With DFT-r2SCAN, we obtain for tetragonal Hf3Zn2 in P4/mmm an intraband plasma frequency of 2.74 eV, an rms electron group velocity at E_F of 3.32 ×10⁵ m/s, a ρ_0λ product of 24.6 ×10⁻¹⁶ Ω m², a lowest plasma frequency ω_p of 1.25 eV, a largest intraband plasma frequency of 3.24 eV and a figure of merit ρλ along the optimal transport axis of 18.4 ×10⁻¹⁶ Ω m².
With DFT-r2SCAN, we obtain for monoclinic IrO5Y in C2/c an intraband plasma frequency of 1.41 eV, an rms electron group velocity at E_F of 1.57 ×10⁵ m/s, a ρ_0λ product of 41.6 ×10⁻¹⁶ Ω m², a lowest plasma frequency ω_p of 1.17 eV, a largest intraband plasma frequency of 1.63 eV and a figure of merit ρλ along the optimal transport axis of 35.2 ×10⁻¹⁶ Ω m².
With DFT-r2SCAN, we obtain for tetragonal BaGeIn2Pd in I4mm an intraband plasma frequency of 4.90 eV, an rms electron group velocity at E_F of 7.66 ×10⁵ m/s, a ρ_0λ product of 16.0 ×10⁻¹⁶ Ω m², a lowest plasma frequency ω_p of 4.40 eV, a largest intraband plasma frequency of 5.13 eV and a figure of merit ρλ along the optimal transport axis of 14.5 ×10⁻¹⁶ Ω m².
With DFT-r2SCAN, we obtain for Ta3V8Pt in R3m an intraband plasma frequency of 3.15 eV, an rms electron group velocity at E_F of 2.50 ×10⁵ m/s, a ρ_0λ product of 14.6 ×10⁻¹⁶ Ω m², a lowest plasma frequency ω_p of 2.87 eV, a largest intraband plasma frequency of 3.28 eV and a figure of merit ρλ along the optimal transport axis of 13.4 ×10⁻¹⁶ Ω m².
With DFT-r2SCAN, we obtain for tetragonal Hf9InSn2 in P4/mmm an intraband plasma frequency of 2.97 eV, an rms electron group velocity at E_F of 3.59 ×10⁵ m/s, a ρ_0λ product of 21.3 ×10⁻¹⁶ Ω m², a lowest plasma frequency ω_p of 2.58 eV, a largest intraband plasma frequency of 3.15 eV and a figure of merit ρλ along the optimal transport axis of 19.2 ×10⁻¹⁶ Ω m².
Calculations on TaNi12Ga3 in P4/mmm with DFT-r2SCAN yield an intraband plasma frequency of 2.28 eV, an rms electron group velocity at E_F of 2.12 ×10⁵ m/s, a ρ_0λ product of 24.8 ×10⁻¹⁶ Ω m², a lowest plasma frequency ω_p of 1.70 eV, a largest intraband plasma frequency of 2.51 eV and a figure of merit ρλ along the optimal transport axis of 20.3 ×10⁻¹⁶ Ω m².
With r2SCAN+rVV10, we obtain for orthorhombic Bi3Sc4Se in Cmmm an intraband plasma frequency of 3.30 eV, an rms electron group velocity at E_F of 5.63 ×10⁵ m/s, a ρ_0λ product of 25.6 ×10⁻¹⁶ Ω m², a lowest plasma frequency ω_p of 3.19 eV, a largest intraband plasma frequency of 3.42 eV and a figure of merit ρλ along the optimal transport axis of 24.1 ×10⁻¹⁶ Ω m².
With DFT-r2SCAN, we obtain for orthorhombic AuBaZn2 in Cmcm an intraband plasma frequency of 3.90 eV, an rms electron group velocity at E_F of 5.30 ×10⁵ m/s, a ρ_0λ product of 19.3 ×10⁻¹⁶ Ω m², a lowest plasma frequency ω_p of 2.62 eV, a largest intraband plasma frequency of 4.44 eV and a figure of merit ρλ along the optimal transport axis of 15.2 ×10⁻¹⁶ Ω m².